Computed values

r²SCAN run on YPt5 (F-43m) finished: unit cell volume = 416.9 Å³, number of formula units Z = 4
DFT-LDA run on Hf3NbAlSi3 (Pm) finished: cell volume V (Z = 1) = 130.5 Å³
GGA-PBEsol run on LaPtGe2 (Cmcm, orthorhombic) finished: unit-cell volume = 330.3 Å³, number of atoms in the cell = 16
r2SCAN+rVV10 run on SrSnAs (P4/nmm) finished: unit-cell volume (6 atoms) = 178.6 Å³
HSE run on WCuAl (P4/nmm, tetragonal) finished: unit-cell volume = 85.97 Å³, number of atoms in the cell = 6
PET-OMat-S+D3(BJ) (machine-learned potential) run on Cd4ZnHgSe6 (P1, triclinic) finished: unit-cell volume = 332.6 Å³, number of formula units Z = 1
HISS+SOC run on K2AuBr2Cl2 (Cmmm, orthorhombic) finished: unit cell volume = 450.7 Å³, number of formula units Z = 2
r²SCAN run on TiSi2 (Pnma, orthorhombic) finished: cell volume V (12 atoms) = 173.2 Å³, volume per atom = 14.43 Å³
GGA-PBEsol run on rutile-type RuO2 finished: conventional cell volume = 61.76 Å³, number of formula units Z = 2
GGA-PBE run on ZnTe (F-43m, cubic) finished: unit cell volume = 234.8 Å³, number of formula units Z = 4
rev-vdW-DF2 run on Pb5S3Te2 (I4/mmm, tetragonal) finished: unit cell volume = 623.6 Å³, number of formula units Z = 2, volume per atom = 31.18 Å³
r²SCAN run on Fr3PoF8 (I-42m) finished: cell volume V = 519.6 Å³, number of formula units Z = 2